Computed values

HSE06 gives the complex formed by As substituting for Si and vanadium substituting for Si in 4H-silicon carbide (remark: shallow levels aren't counted) a highest stable charge of 2 e and a lowest stable charge of 0 e.
HSE06 gives the complex formed by Ca substituting for Y and Ge substituting for Y in bixbyite yttria (remark: shallow levels aren't counted) a highest stable charge of 2 e.
HSE06 gives the complex formed by substitutional O and substitutional O in diamond (carbon) (remark: shallow levels aren't counted) a highest stable charge of 2 e and a lowest stable charge of -2 e.
HSE06 gives Ga on the Sb site in zinc blende gallium antimonide (remark: Ga_Sb(0) may not be converged; shallow levels aren't counted) a highest stable charge of 0 e.
HSE06 gives Ag on Zn's site next to Na on Zn's site in zinc-blende ZnS (space group F-43m) (remark: the host may rearrange around Ag_Zn–Na_Zn(+1); shallow levels aren't counted) a highest stable charge of 1 e.
HSE06 predicts that the complex formed by Be substituting for B and C substituting for B in h-boron nitride (space group P6₃/mmc) (remark: shallow levels aren't counted) has a highest stable charge of 0 e and a lowest stable charge of -1 e.
HSE06 predicts that the complex formed by Ca substituting for Zr and an interstitial H atom in monoclinic zirconium dioxide (space group P2₁/c) (remark: the host may rearrange around Ca_Zr–H_i(+1); shallow levels aren't counted) has a highest stable charge of 1 e.
HSE06 predicts that the complex formed by Cl substituting for Se and Cl substituting for Se in zinc blende ZnSe (space group F4̄3m) (remark: shallow levels aren't counted) has a highest stable charge of 2 e.